r2SCAN+rVV10 with HSE06 band edges run on TiS2(0001) [P-3m1] on TiO2(110) [P42/mnm] finished: valence-band offset (TiS2 minus TiO2) = 2.11 eV, conduction-band offset (TiS2 minus TiO2) = -0.648 eV
r2SCAN with the coupling to phonons run on trigonal strontium disilicide [P-3m1, #164], spin-orbit: if heavy finished: r2SCAN electronic specific heat coefficient γ, including any spin-orbit correction = 1.46 mJ/(mol K²)
r2SCAN run on tetragonal SrNi4Si6 (strontium nickel silicide) [I-42m, #121] finished: imaginary dielectric function ε2 (interband only) at 0.5 eV = 43, imaginary dielectric function ε2 (interband only) at 0.75 eV = 47, imaginary dielectric function ε2 (interband only) at 1 eV = 37, imaginary dielectric function ε2 (interband only) at 1.25 eV = 22, imaginary dielectric function ε2 (interband only) at 1.5 eV = 17, imaginary dielectric function ε2 (interband only) at 2 eV = 18
r2SCAN with HSE06 band edges run on cubic barium aluminum niobate [Fm-3m, #225], substitutional Ti impurity at the Nb site (Ti(Nb)) finished: zero-phonon line energy E_ZPL for capture of an electron by the defect with charge 0 = 3.61 eV, Franck–Condon relaxation energy on electron trapping by the 0 charge state = 0.90 eV, average phonon energy ⟨ħω⟩ for electron trapping at a defect of charge 0 = 57 meV, lower bound to the Huang-Rhys S factor for electron capture at a centre in charge state 0 = 15.7, classical ΔEb for nonradiative electron capture at charge 0 = 2.03 eV, emission maximum assuming radiative electron capture by a center of charge 0 = 2.71 eV